Computed values

formula; symmetry; method; result
V4Ta2O9; P-3c1, No. 165; HSE; magnetic moment 0.00 μB per formula unit
ScYCl3; C2/m, No. 12; r²SCAN+rVV10; total spin moment 0.00 μB/formula unit